First-principles data

r2SCAN+SOC run on NiCo4RhIr2 (P4/mmm) finished: magnetic moment = 1.35 μB per atom
r2SCAN+rVV10 run on Pb2CdO2Cl2 (C2/m), at 300 K finished: phononic part of the thermal conductivity for heat flow along the crystallographic a axis = 1.9 W/(m K), lattice thermal conductivity along the b axis = 3.2 W/(m K), lattice thermal conductivity along [001] = 1.4 W/(m K)